Computed values

[DFT (r2SCAN)] RhSn4 (P3121): total magnetic moment = 0.00 μB per formula unit
[DFT (r2SCAN)] trigonal Mg₂Al₇ (#162): total magnetic moment = 0.00 μB/formula unit
[DFT (r2SCAN)] hexagonal MnIrGe (#189): net moment = 4.04 μB/formula unit
[r²SCAN+rVV10] cubic Rb₂NiCl₆ (#225): net moment per formula unit = 0.00 μB
[r²SCAN+U] triclinic Al₅CrO₈(OH)₂ (#1): magnetic moment = 0.00 μB/formula unit
[r²SCAN+U] cubic Sr₂MnZrO₆ (#225): total magnetic moment = 0.00 μB per formula unit
[DFT (PBE)] tetragonal La₃YMn₄Ge₄ (#99): M_tot per f.u. = 0.01 Bohr magnetons
[r²SCAN+rVV10] PdHf2O6 (Pca21): net magnetic moment = 0.00 μB/formula unit
[DFT (r2SCAN)] trigonal LuMg₂AlSe₅ (#164): magnetic moment = 0.00 μB/formula unit
[DFT (r2SCAN)] monoclinic MgScTi₃V₃N₈ (#8): net magnetic moment = 0.00 μB per formula unit
[DFT (PBEsol)] trigonal Tl₂MnCoBr₆ (#164) (remark: another spin order may be lower): net magnetic moment = 7.85 μB/formula unit
[DFT (r2SCAN)] hexagonal Ta₁₆SnC₈As₇ (#187): total spin moment = 0.00 μB/formula unit